| Formula | Space group | Theory | Remark | Net magnetic moment [μB per atom] |
|---|---|---|---|---|
| strontium niobium arsenide Sr3Nb2As4 | P2 | r2SCAN | - | 0.0 |
| mercury zinc telluride Hg2ZnTe3 | Imm2 | HSE06 | - | 0.0 |
| thallium manganese tin chloride Tl3Mn2SnCl9 | P-3m1 | r2SCAN+U+rVV10 | - | 0.0 |
| Fe-Pt-Ag compound FePt6Ag | P4/mmm | SCAN | - | 0.6 |
| Zn16TaSi15O48 | P1 | r2SCAN | the magnetic order is undecided | 0.0 |
| Mg2Ge3O8 | P4332 | HSE06 | - | 0.0 |
| Ti4Al2ON | P-3m1 | r2SCAN | - | 0.0 |
| sodium niobium bromide Na3NbBr7 | Cm | r2SCAN+rVV10 | - | 0.0 |
| CsRb3Cu2O4 | Amm2 | r2SCAN+rVV10 | - | 0.2 |
| barium silver platinum oxide Ba2AgPtO6 | I4/m | r2SCAN | - | 0.3 |
| molybdenum iridium silicide MoIrSi | Pnma | r2SCAN | - | 0.0 |
| barium strontium plutonium oxide Ba4SrPu3O12 | Im-3m | r2SCAN | - | 0.5 |